DFT results

Q: What does r²SCAN give for La3ScSb2As3 (P63/mcm)?
A: The cell volume V (Z = 2) is 475.7 Å³.